Calculations on BaAg2Al3 (No. 191) (compare: elements) with RPBE yield a volume calculated with the RPBE functional of 22.55 A^3/atom and an E_form (GGA-RPBE) of -0.236 eV atom⁻¹.